Calculated properties

| Compound | Space group | Case | Theory | Remark | Result |
|---|---|---|---|---|---|
| Al2As2In3P3 | R3m | - | DFT-r2SCAN | - | lowest Γ-point phonon frequency excluding acoustic modes (imaginary reported as negative) 39.18 cm⁻¹ |
| ZnSe | P3m1 | on the lattice of ZnS | DFT-r2SCAN | - | lowest Γ-point phonon frequency excluding acoustic modes (imaginary reported as negative) 19.28 cm⁻¹ |
| NbNiSi | P63mc | - | DFT-PBEsol | - | lowest Γ-point phonon frequency excluding acoustic modes (imaginary reported as negative) 140.9 cm⁻¹; 300 K lattice-scattering resistivity in the basal plane 169.4 uOhm cm; phonon-limited resistivity along the c axis at 300 K 40.99 uOhm cm; e-ph coupling constant 0.463; average distance an electron travels between collisions at 300 K 2.526 nm |
| AgBaIrNi | R3m | - | MACE-MPA-0 (machine-learned potential) | - | lowest Γ-point phonon frequency excluding acoustic modes (imaginary reported as negative) 51.16 cm⁻¹ |
| Ru2SiV | Fm-3m | external pressure of 5 GPa | DFT-PBEsol | not the ground state | lowest Γ-point phonon frequency excluding acoustic modes (imaginary reported as negative) 246.9 cm⁻¹ |
| InRhZr4 | P4/mmm | - | DFT-PBEsol | - | lowest Γ-point phonon frequency excluding acoustic modes (imaginary reported as negative) 76.36 cm⁻¹ |
| ordered Mg0.5Hg0.5Te | P-4m2 | +1% biaxial (001) strain at constant perpendicular cell length | BLYP | - | lowest Γ-point phonon frequency excluding acoustic modes (imaginary reported as negative) 35.76 cm⁻¹ |
| MgP2Zn2 | P-3m1 | - | SevenNet-l3i5 (machine-learned potential) | - | lowest Γ-point phonon frequency excluding acoustic modes (imaginary reported as negative) 70.35 cm⁻¹ |
| cinnabar-type mercury telluride | - | - | DFT-PBEsol | - | lowest Γ-point phonon frequency excluding acoustic modes (imaginary reported as negative) 21.98 cm⁻¹ |
| C2Hf3N2Ti | Pmm2 | - | DFT-PBEsol | - | lowest Γ-point phonon frequency excluding acoustic modes (imaginary reported as negative) 130.5 cm⁻¹; e-ph coupling constant 0.353; average distance an electron travels between collisions at 300 K 9.971 nm |
| AcLuNa2Te4 | P2/m | - | MACE-MPA-0+D3(BJ) (machine-learned potential) | - | lowest Γ-point phonon frequency excluding acoustic modes (imaginary reported as negative) 39.20 cm⁻¹ |
| MgO8Sb4 | P-1 | - | DFT-PBEsol | - | lowest Γ-point phonon frequency excluding acoustic modes (imaginary reported as negative) -121.9 cm⁻¹; average electronic part of the relative permittivity 6.285; static refractive index n(0) averaged over directions 2.507 |
| vanadium tetraphosphide | C2/m | - | DFT-PBEsol | - | lowest Γ-point phonon frequency excluding acoustic modes (imaginary reported as negative) 167.5 cm⁻¹; e-ph coupling constant 0.175; average distance an electron travels between collisions at 300 K 15.87 nm |
| MgVGe | P4/nmm | at 6 GPa | PET-MAD-S 1.6 (machine-learned potential) | - | lowest Γ-point phonon frequency excluding acoustic modes (imaginary reported as negative) 136.3 cm⁻¹ |
| BaIn2Ga2 | I4/mmm | +1.2% biaxial strain in the (110) plane | DFT-PBEsol | - | lowest Γ-point phonon frequency excluding acoustic modes (imaginary reported as negative) 45.83 cm⁻¹ |
| CsReCl6 | R-3 | - | DFT-PBEsol | - | lowest Γ-point phonon frequency excluding acoustic modes (imaginary reported as negative) 42.59 cm⁻¹ |